Calculated properties

We ran DFT-LDA on triclinic AgGaP2Se5S in P1 and found that its cell volume V (10 atoms) is 221.2 Å³.